Simulation summary

rubidium hexafluorotantalate(V) (RbTaF6) (space group No. 225)
functional: r2SCAN, harmonic
upper edge divided by lower edge of the lowest-frequency gap in the r2SCAN phonon spectrum (set to 1 without a gap): 1.61
r2SCAN ZPE: 45.6 meV atom⁻¹
entropy of lattice vibrations at 298 K at the r2SCAN level: 297.6 J/(mol K)